Computed values

Ba2FInO3 [P4/nmm, #129], conduction electrons; r2SCAN + spin-orbit coupling; Seebeck coefficient at 600 K (doping 1e+18 per cm³) -474 μV/K; Seebeck coefficient at 600 K (doping 1e+19 per cm³) -280 μV/K; Seebeck coefficient at 600 K (doping 1e+20 per cm³) -117 μV/K
AsBaBiPt2 [P21/m, #11]; DFT-r2SCAN; states at the Fermi level 0.67 per eV per atom
NiSb2Zn [P-3m1, #164], Mössbauer hyperfine parameters of 121Sb; DFT-r2SCAN; isomer shift against InSb (Sb) -1.21 mm/s; quadrupole coupling (Sb) -1.15 mm/s; field gradient Vzz (Sb) 2.63 ×10²¹ V/m²; field gradient's asymmetry (Sb) 0.00
Pd3Y2 [Immm, #71]; DFT-r2SCAN (remark: metallic, and in good metals electrons carry most of the heat); bulk over shear modulus 3.59; longitudinal sound speed 4.24 km/s; transverse sound speed 1.91 km/s; mean sound speed 2.15 km/s; Debye temperature 234 K; minimum lattice thermal conductivity 0.60 W/(m K)
BiHKTl [P3m1, #156]; DFT-r2SCAN; bulk modulus 18 GPa
Ca2GeSnTe4 [P2/m, #10]; DFT-HSE06; theoretical least direct gap 1.57 eV; theoretical band gap with spin-orbit coupling 1.43 eV; theoretical least direct gap with spin-orbit coupling 1.43 eV
NaZn3F7 [C2/c]; DFT-r2SCAN; distance to the next valence band 0.32 eV
CoOs3 [P-6m2, #187]; DFT-r2SCAN; bulk modulus 348 GPa
F4Pb [I-43m, #217]; M06-2X; theoretical band gap 6.5 eV
HfSe4Ta [C2/m, #12]; r2SCAN+rVV10; density 7.96 g/cm³; energy above competing phases 44 meV/atom; cohesive energy 5.50 eV/atom; states at Fermi level 0.34 per eV per atom
C5NNb4Ta2 [C2/m, #12]; DFT-r2SCAN; net magnetic moment 0.0 μB/atom
Ag9BS6 [P1, #1]; HSE06 + spin-orbit coupling; undoped carriers of each sign (900 K) 5.1e+16 per cm³
Ni13Ir3 [Amm2]; DFT-r2SCAN; log moment slope with log volume 1.70; hydrostatic bulk modulus 232 GPa
Ca2LiSi2 [P4/mbm, #127]; DFT-r2SCAN; net magnetic moment 0.0 μB/atom
AgHf2Sc2 [I4/mmm, #139]; DFT-r2SCAN; states at Fermi level with spin-orbit coupling 1.01 per eV per atom
C2SZr3 [P63/mmc, #194]; DFT-PBEsol; formation energy -1.3 eV/atom
BaCuGe [P-6m2]; DFT-r2SCAN; root-mean-square Fermi velocity 5.06 10⁵ m/s; plasma frequency along a 5.07 eV; plasma frequency along b 5.07 eV; plasma frequency along c 1.41 eV
CuHgInTe3 [Cm, #8]; HSE06 + spin-orbit coupling; undoped conductivity over relaxation time (third, 300 K) 0.00099 ×10¹⁸ per Ω m s; undoped conductivity over relaxation time (third, 600 K) 0.077 ×10¹⁸ per Ω m s; undoped conductivity over relaxation time (third, 900 K) 0.40 ×10¹⁸ per Ω m s
MnS8Ti4 [C2/m, #12]; DFT-r2SCAN; shear modulus 40.0 GPa; Young's modulus 95.7 GPa; Poisson ratio 0.20; density 3.44 g/cm³; hydrostatic bulk modulus 49.4 GPa; universal anisotropy index 0.86
AsGe2Si [R-3, #148]; DFT-HSE06; theoretical least direct gap 1.31 eV
C12H10Cu2N4O8 [P21/c]; r2SCAN+rVV10; energy above hull 236 meV/atom; cohesive energy 5.04 eV/atom; density 2.23 g/cm³
2H-CSi [P63mc, #186], +3% shear strain between [1-100] and [11-20]; DFT-r2SCAN; mean distance to the nearest neighbour 1.873 Å; shortest distance from Si to its first shell of neighbours 1.873 Å; longest distance from Si to its first shell of neighbours 1.897 Å
NiRuSe4 [P21/c]; DFT-r2SCAN; bulk modulus 106 GPa
InPrRh [P-62m, #189]; DFT-r2SCAN; electron phonon coupling lambda 0.65; three lowest branches share of lambda 28 %; superconducting temperature without 4f moments 2.1 K; superconducting temperature anisotropic without 4f moments 2.2 K; superconducting temperature by McMillan's formula without 4f moments 2.3 K; superconducting temperature by Allen and Dynes formula without 4f moments 2.4 K